First-principles data

| compound | symmetry | functional | electronic heat capacity coefficient γ [mJ/(mol K²)] |
|---|---|---|---|
| La₂PdAl | #123 | PBEsol+DMFT | 8.944 |